## Ba6Ag5Ga in Immm
DFT (r2SCAN) results
intensity reflection coefficient at 450 nm: 50 %
intensity reflection coefficient at 550 nm: 36 %
intensity reflection coefficient at 633 nm: 29 %
intensity reflection coefficient at 650 nm: 31 %